{"compound": "hexagonal MgCr₂C", "space_group": "P6₃/mmc", "system": "double counting: fixed, bands: pbesol, kelvin: 600", "method": "PBEsol+DMFT at 600 K with a fixed double counting", "proportion of states on the magnetic ions at the poorer edge of the DMFT band gap, defined as 0 if the gap is absent or set by a broad band [%]": 0.00, "electronic heat capacity coefficient by DMFT [mJ/(mol K²)]": 20}
{"compound": "cubic Ni₂Pd₃", "space_group": "P4₁32", "system": "double counting: fixed, bands: pbesol, kelvin: 600", "method": "PBEsol+DMFT at 600 K with a fixed double counting", "proportion of states on the magnetic ions at the poorer edge of the DMFT band gap, defined as 0 if the gap is absent or set by a broad band [%]": 0.00, "electronic heat capacity coefficient by DMFT [mJ/(mol K²)]": 94.0}
{"compound": "orthorhombic Fe₂NiB", "space_group": "Pnma", "method": "PBEsol+DMFT at 600 K with a fixed double counting", "proportion of states on the magnetic ions at the poorer edge of the DMFT band gap, defined as 0 if the gap is absent or set by a broad band [%]": 0.00, "electronic heat capacity coefficient by DMFT [mJ/(mol K²)]": 50.4}
{"compound": "cubic Sc₁₂Co₆Sb", "space_group": "Im3̄", "method": "PBEsol+DMFT at 600 K with a fixed double counting", "proportion of states on the magnetic ions at the poorer edge of the DMFT band gap, defined as 0 if the gap is absent or set by a broad band [%]": 0.00, "electronic heat capacity coefficient by DMFT [mJ/(mol K²)]": 35.0}
{"compound": "ZrTi5C6", "space_group": "C2/m", "method": "PBEsol+DMFT at 600 K with a fixed double counting", "proportion of states on the magnetic ions at the poorer edge of the DMFT band gap, defined as 0 if the gap is absent or set by a broad band [%]": 0.00, "electronic heat capacity coefficient by DMFT [mJ/(mol K²)]": 5}
{"compound": "tetragonal YFeSi", "space_group": "P4/nmm", "method": "PBEsol+DMFT at 600 K with a fixed double counting", "proportion of states on the magnetic ions at the poorer edge of the DMFT band gap, defined as 0 if the gap is absent or set by a broad band [%]": 0.00, "electronic heat capacity coefficient by DMFT [mJ/(mol K²)]": 30.3}
{"compound": "orthorhombic PrCoGa₂", "space_group": "Cmmm", "method": "r2SCAN+DMFT at 600 K with a fixed double counting", "remark": "4f levels left out", "proportion of states on the magnetic ions at the poorer edge of the DMFT band gap, defined as 0 if the gap is absent or set by a broad band [%]": 0.00, "electronic heat capacity coefficient by DMFT [mJ/(mol K²)]": 10.0}
{"compound": "orthorhombic V₂NiCuSi₂", "space_group": "Pmn2₁", "system": "double counting: fixed, bands: pbesol, kelvin: 600", "method": "PBEsol+DMFT at 600 K with a fixed double counting", "proportion of states on the magnetic ions at the poorer edge of the DMFT band gap, defined as 0 if the gap is absent or set by a broad band [%]": 0.00, "electronic heat capacity coefficient by DMFT [mJ/(mol K²)]": 12.6}